Calculated properties

Calculations on ZrCu2P2 (P-3m1) with r2SCAN yield a density of 6.04 g/cm³, an energy above competing phases of -79 meV/atom, a cohesive energy of 4.83 eV/atom and a states at Fermi level of 0.11 per eV per atom. Calculations on Sr4Pt3Ge5 (R3) with r2SCAN yield a density of 7.34 g/cm³, a cohesive energy of 4.49 eV/atom and a states at Fermi level of 0.36 per eV per atom. With r2SCAN+rVV10, we obtain for Na₂S·5H₂O (Cmcm, orthorhombic) a density of 1.66 g/cm³, an energy above competing phases of -10 meV/atom and a cohesive energy of 3.52 eV/atom. When it is measured, the density is 1.58 g/cm³ (orthorhombic, 298 K). Calculations on AgB₅S₈ (P4̄2m, tetragonal) with r2SCAN yield a density of 3.26 g/cm³ and a cohesive energy of 4.43 eV/atom.